Calculated properties

In$_4$Ga$_3$N$_7$ (R3m, no. 160) / HSE06 / calculated min. direct gap: 1.044 eV